Simulation summary

Formula, Space group, Method, Remark, Result
Hf3CrN4, P4/mmm, PET-OMat-S (machine-learned potential), -, volume of the conventional unit cell 89.11 Å³; number of formula units Z 1
WSrCd2O6, "C2/m, monoclinic", GGA-PBEsol, -, volume of the conventional unit cell (20 atoms) 273.7 Å³; volume per atom 13.69 Å³
SnRh6Mo, "P4/mmm, tetragonal", GGA-PBEsol, -, volume of the conventional unit cell 114.5 Å³; number of formula units Z 1
GaAl3AsP2Bi, "Cm, monoclinic", r²SCAN+D3(BJ), -, volume of the conventional unit cell (Z = 2) 373.3 Å³; volume per atom 23.33 Å³
hexagonal diamond Si, -, GFN1-xTB (tight binding), -, volume of the conventional unit cell (4 atoms) 88.12 Å³
Zn6ScY, "P4/mmm, tetragonal", DFT-LDA, -, volume of the conventional unit cell 132.5 Å³; number of atoms in the cell 8
Sn3CaSe2S2, "P4/mmm, tetragonal", DFT-LDA, -, volume of the conventional unit cell (8 atoms) 193.8 Å³; volume per atom 24.23 Å³
rock-salt InAs, "Fm-3m, cubic", PET-OMat-S (machine-learned potential), -, volume of the conventional unit cell 190.0 Å³; number of formula units Z 4
CsMgTaO4, I-4, r2SCAN meta-GGA, -, volume of the conventional unit cell 309.1 Å³; number of atoms in the cell 14; volume per atom 22.08 Å³
VNiTe4, "P2/m, monoclinic", r²SCAN+rVV10, -, volume of the conventional unit cell 148.0 Å³; number of atoms in the cell 6
Ga4InBN6, "Cm, monoclinic", GGA-PBEsol, -, volume of the conventional unit cell (Z = 2) 264.8 Å³
Rb4PCl, P-6m2, PET-MAD-S 1.6 (machine-learned potential), -, volume of the conventional unit cell (Z = 1) 215.7 Å³
PbCs2H4, "I4/mmm, tetragonal", PBEsol+SOC, -, volume of the conventional unit cell 317.2 Å³; number of formula units Z 2
HfNb3N4, Pmm2, PET-OMat-S (machine-learned potential), -, volume of the conventional unit cell 88.77 Å³; number of atoms in the cell 8
Sc2Si, "P4/nmm, tetragonal", r2SCAN meta-GGA, -, volume of the conventional unit cell 121.7 Å³; number of atoms in the cell 6; volume per atom 20.29 Å³
MnCaAsH, "P4/nmm, tetragonal", r2SCAN meta-GGA, doubtful, volume of the conventional unit cell 138.0 Å³; number of formula units Z 2; volume per atom 17.24 Å³